Computed values

compound	space group	theory	remark	result
CaPt2ZnSi	No. 129	PBEsol	-	unit cell volume 175.3 Å³; number of atoms in the cell 10
GdY3Ag4	No. 123	r2SCAN	-	unit cell volume 191.8 Å³; number of atoms in the cell 8
Mn2SiMoO7	No. 8	MACE-MPA-0 (machine-learned potential)	-	unit cell volume 292.6 Å³; number of formula units Z 2
ZrTaNb6	No. 38	r2SCAN	-	unit cell volume 297.3 Å³; number of formula units Z 2
Ti6Al2P	No. 189	PET-OMat-S (machine-learned potential)	-	unit cell volume (Z = 1) 147.2 Å³; volume per atom 16.35 Å³
LiPt5	No. 191	revPBE	-	unit cell volume 108.9 Å³; number of formula units Z 1; volume per atom 18.15 Å³
Ti2CoAl3	No. 99	PET-MAD-S 1.6 (machine-learned potential)	doubtful: it relaxed to a cell whose proportions differ from the given one's by over 8%	unit cell volume 87.79 Å³; number of formula units Z 1
Lu2O2(O2)	No. 14	r2SCAN	-	unit cell volume (12 atoms) 145.7 Å³
Sr2Ti2P2OF2	No. 139	PBEsol	-	unit cell volume 299.1 Å³; number of formula units Z 2
MnSn2Te3	No. 129	r2SCAN+rVV10	-	unit cell volume 380.3 Å³; number of atoms in the cell 12; volume per atom 31.69 Å³
Sc4BiSb3Se4	No. 107	OFR2	-	unit cell volume 574.5 Å³; number of atoms in the cell 24
RuCoCuAl	No. 99	PBEsol	-	unit cell volume (Z = 1) 48.21 Å³
Ru2TiGe	No. 225	PBE	-	unit cell volume (16 atoms) 224.8 Å³
CaSb2HfO6	No. 146	r2SCAN	doubtful	unit cell volume (hexagonal axes, Z = 3) 500.4 Å³
Hf3PbO	No. 63	r2SCAN	-	unit cell volume 361.3 Å³; number of formula units Z 4
TaO2Cl	No. 62	r2SCAN+rVV10	-	unit cell volume 287.8 Å³; number of atoms in the cell 16; volume per atom 17.99 Å³
Zr8AlIn	No. 83	LDA	-	unit cell volume 208.1 Å³; number of atoms in the cell 10; volume per atom 20.81 Å³
HfZr3Pd6Ag2	I4mm	HSEsol	-	unit cell volume 407.4 Å³; number of formula units Z 2
ZrV2C2	No. 166	PBEsol	-	unit cell volume (hexagonal axes) 173.3 Å³; number of formula units Z 3
Zr6Ti7B16	No. 71	r2SCAN	-	unit cell volume 649.6 Å³; number of formula units Z 2
Cd2HgSTe2	No. 44	Stillinger-Weber (force field)	-	unit cell volume (12 atoms) 368.3 Å³
SiC	No. 44	LDA	-	unit cell volume 89.30 Å³; number of formula units Z 4; volume per atom 11.16 Å³
Ca2SnI6	C2/m	rVV10	-	unit cell volume (Z = 2) 735.0 Å³
Pt2Pd2Ni5	No. 12	MACE-MPA-0 (machine-learned potential)	-	unit cell volume 235.8 Å³; number of atoms in the cell 18; volume per atom 13.10 Å³